{"formula": "PbMg4Fe3P16O48", "sg": "P-1, No. 2", "xc": "r2SCAN+U", "remark": "the magnetic order is undecided", "magnetic moment per formula unit [μB]": 4.00}
{"formula": "NaInS2", "sg": "R-3m, No. 166", "xc": "HSE06+D3", "magnetic moment per formula unit [μB]": 0.00}
{"formula": "Na2ZnSiTe4", "sg": "I-4", "xc": "r2SCAN+rVV10", "magnetic moment per formula unit [μB]": 0.00}
{"formula": "Li3Mn2In3O8", "sg": "R3m, No. 160", "xc": "r2SCAN+U", "magnetic moment per formula unit [μB]": 0.00}